Calculated properties

Within LDA, RuAgZn₂ in Fm3̄m is found to have a cell volume V (Z = 4) of 213.9 Å³ and a volume per atom of 13.37 Å³.

Cs₃Cu₅O₄ in C2/m was studied in r²SCAN, where its cell volume V equals 537.6 Å³ and its number of atoms in the cell equals 24.

Within PET-MAD-S 1.6 (machine-learned potential), HgAl2S4 in I-4 is found to have a cell volume V (Z = 2) of 319.0 Å³ and a volume per atom of 22.78 Å³.

Ti₉Zn₆Sn₂N₆ in P1̄ was studied in r²SCAN, where its cell volume V (23 atoms) equals 311.2 Å³.